{"compound": "RbKS", "space_group": "Pnma", "system": "sulfur vacancy", "method": "r²SCAN+rVV10 with HSE06 band edges", "remark": "further charges may be stable", "luminescence band width at 300 K for capture of an electron by the defect with charge +2 [eV]": 0.39}
{"compound": "Ba₂ZnSb₂", "space_group": "Ibam", "system": "vanadium-on-zinc substitution", "method": "r²SCAN+rVV10 with HSE06 band edges", "emission bandwidth at 300 K for hole capture by a center of charge 0 [eV]": 0.24}
{"compound": "Sr₃P₆O₆N₈", "space_group": "P3̄", "system": "nitrogen antisite on the oxygen site", "method": "r²SCAN with HSE06 band edges", "luminescence band width at 300 K for capture of an electron by the defect with charge 0 [eV]": 0.80}
{"compound": "BaSr₂AlO₄F", "space_group": "I4/mcm", "system": "aluminum vacancy", "method": "r²SCAN with HSE06 band edges", "luminescence band width at 300 K for capture of an electron by the defect with charge -2 [eV]": 0.64}
{"compound": "α-Si₃N₄", "space_group": "P31c", "system": "phosphorus in an interstitial position", "method": "DD-RSH-CAM", "remark": "further charges may be stable", "luminescence band width at 300 K for capture of an electron by the defect with charge +1 [eV]": 0.90}
{"compound": "ZnTa₂O₆", "space_group": "P4₂/mnm", "system": "nitrogen-on-oxygen substitution, 4f site at (0.31, 0.31, 0)", "method": "r²SCAN with HSE06 band edges", "luminescence band width at 300 K for capture of an electron by the defect with charge 0 [eV]": 0.74}
{"compound": "wurtzite MgSe", "space_group": "P63mc", "system": "Ce on Mg's site", "method": "r²SCAN+rVV10 with HSE06 band edges", "remark": "further charges may be stable", "emission bandwidth at 300 K for hole capture by a center of charge 0 [eV]": 0.32}
{"compound": "CaMg3(CO3)4", "space_group": "R32", "system": "Al on Mg's site", "method": "r²SCAN with HSE06 band edges", "emission bandwidth at 300 K for hole capture by a center of charge 0 [eV]": 1.20}
{"compound": "SrZrF₆", "space_group": "Cmme", "system": "oxygen-on-fluorine substitution, lattice site 8m, reduced coordinates (0, 0.08, 0.15)", "method": "r²SCAN with HSE06 band edges", "luminescence band width at 300 K for capture of an electron by the defect with charge 0 [eV]": 0.87}
{"compound": "4H-SiC", "system": "tantalum in an interstitial position", "method": "HSE06", "emission bandwidth at 300 K for hole capture by a center of charge +1 [eV]": 0.41}
{"compound": "keutschite (AgCu₂AsS₄)", "system": "interstitial sulfur", "method": "r²SCAN with HSE06 band edges", "luminescence band width at 300 K for capture of an electron by the defect with charge +1 [eV]": 0.19}
{"compound": "double perovskite Sr₂MgMoO₆", "space_group": "I4/m", "system": "niobium-on-molybdenum substitution", "method": "r²SCAN with HSE06 band edges", "luminescence band width at 300 K for capture of an electron by the defect with charge 0 [eV]": 0.63}
{"compound": "Rb₂AgAs₃Se₆", "space_group": "P2₁/c", "system": "interstitial selenium", "method": "r²SCAN+rVV10 with HSE06 band edges", "remark": "further charges may be stable", "emission bandwidth at 300 K for hole capture by a center of charge -2 [eV]": 0.35}
{"compound": "Ac₃Si₂S₈I", "space_group": "C2/c", "system": "actinium vacancy, on the 8f position with (x, y, z) = (0.2, 0.38, 0.68)", "method": "r²SCAN+rVV10 with HSE06 band edges", "remark": "further charges may be stable", "luminescence band width at 300 K for capture of an electron by the defect with charge -2 [eV]": 0.52}
{"compound": "defect chalcopyrite ZnGa₂S₄", "system": "lithium-on-zinc substitution", "method": "r²SCAN with HSE06 band edges", "remark": "further charges may be stable", "luminescence band width at 300 K for capture of an electron by the defect with charge 0 [eV]": 0.43}
{"compound": "CuPt-ordered InGaP2", "space_group": "R3m", "system": "O on P's site, site 3a at 0 0 0.62", "method": "r²SCAN with HSE06 band edges", "emission bandwidth at 300 K for hole capture by a center of charge 0 [eV]": 0.29}
{"compound": "ordered Hf₀.₂₅Ti₀.₇₅O₂", "space_group": "P1̄", "system": "oxygen vacancy, atomic position 2i: 0.42, 0.63, 0.65", "method": "r²SCAN with HSE06 band edges", "remark": "further charges may be stable", "emission bandwidth at 300 K for hole capture by a center of charge +1 [eV]": 0.43}
{"compound": "ordered MoSe₀.₅S₁.₅", "space_group": "P3m1", "system": "molybdenum vacancy, 1b position, fractional coordinates 1/3, 2/3, 0.49", "method": "r²SCAN+rVV10 with HSE06 band edges", "luminescence band width at 300 K for capture of an electron by the defect with charge 0 [eV]": 0.16}
{"compound": "marcasite-type RuTe₂", "space_group": "Pnnm", "system": "bromine-on-tellurium substitution", "method": "r²SCAN with HSE06 band edges", "luminescence band width at 300 K for capture of an electron by the defect with charge +1 [eV]": 0.21}
{"compound": "LiBaAs", "space_group": "P6̄m2", "system": "iron-on-lithium substitution", "method": "r²SCAN+rVV10 with HSE06 band edges", "emission bandwidth at 300 K for hole capture by a center of charge 0 [eV]": 0.29}
{"compound": "Hf2ON2", "space_group": "I4/mmm", "system": "C on N's site", "method": "r²SCAN with HSE06 band edges", "luminescence band width at 300 K for capture of an electron by the defect with charge 0 [eV]": 0.46}
{"compound": "Li₇TaO₆", "space_group": "R3", "system": "fluorine-on-oxygen substitution, Wyck. 9b, frac. coords. 0.05 0.68 0.09", "method": "r²SCAN with HSE06 band edges", "emission bandwidth at 300 K for hole capture by a center of charge 0 [eV]": 0.79}
{"compound": "β-In₂S₃", "system": "phosphorus-on-sulfur substitution, Wyck. 16h, x/a = 0, y/b = 0.02, z/c = 0.41", "method": "r²SCAN with HSE06 band edges", "luminescence band width at 300 K for capture of an electron by the defect with charge 0 [eV]": 0.33}
{"compound": "CaZrV₂O₈", "space_group": "I4̄m2", "system": "niobium-on-zirconium substitution", "method": "r²SCAN with HSE06 band edges", "emission bandwidth at 300 K for hole capture by a center of charge 0 [eV]": 0.53}
{"compound": "takedaite (Ca₃(BO₃)₂)", "system": "germanium-on-boron substitution", "method": "r²SCAN with HSE06 band edges", "remark": "further charges may be stable", "luminescence band width at 300 K for capture of an electron by the defect with charge 0 [eV]": 0.79}